Simulation summary

compound, space group, theory, magnetic moment [μB per atom]
cubic tantalum aluminum carbide Ta4Al2C, Fd-3m, r2SCAN, 0.00